- Sn3O(PO4)3 (space group P21/m, #11): r²SCAN energy above hull 120 meV/atom, cohesive energy 5.02 eV/atom, states at Fermi level 0.08 per eV per atom, unenhanced Sommerfeld coefficient 3.6 mJ/(mol K²), density 4.02 g/cm³, formation energy with spin-orbit coupling -2.025 eV/atom